Computed values

SrPd₂SnP (#107), ε_biax = +2.4% in the (001) plane, all other strains zero
functional: PBEsol+DMFT
electronic heat capacity coefficient γ: 4.190 mJ/(mol K²)

Co₂CuAl₄ (#12)
functional: PBEsol+DMFT
electronic heat capacity coefficient γ: 19.229 mJ/(mol K²)

Fe₂Ir (#63)
functional: PBEsol+DMFT
remark: not the ground state
electronic heat capacity coefficient γ: 14.490 mJ/(mol K²)

Ti₃InN (#221)
functional: PBEsol+DMFT
electronic heat capacity coefficient γ: 14.810 mJ/(mol K²)

beta′-TaRu
functional: PBEsol+DMFT
electronic heat capacity coefficient γ: 4.990 mJ/(mol K²)

Co5Ni3B4 (Amm2)
functional: PBEsol+DMFT
electronic heat capacity coefficient γ: 50.74 mJ/(mol K²)

CaHfNbIr₂ (#119)
functional: PBEsol+DMFT
electronic heat capacity coefficient γ: 7.150 mJ/(mol K²)

Hf3TiSe7Te (P3m1), on the lattice of Hf3ZrSe7Te
functional: PBEsol+DMFT
electronic heat capacity coefficient γ: 2.89 mJ/(mol K²)

CaFe₂Si₂ (#139), -2% [100] uniaxial strain
functional: PBEsol+DMFT
electronic heat capacity coefficient γ: 44.840 mJ/(mol K²)

Mg₄NiPtS₈ (#12)
functional: PBEsol+DMFT
electronic heat capacity coefficient γ: 9.52 mJ/(mol K²)

Sn₂VMo₂S₁₀ (#164)
functional: PBEsol+DMFT
electronic heat capacity coefficient γ: 39.93 mJ/(mol K²)

RuGaO₄, (001)-cut slab, thickness ≈ 8 Å, indexed as {101} in the underlying tetragonal cell
functional: PBEsol+DMFT
electronic heat capacity coefficient γ: 31.980 mJ/(mol K²)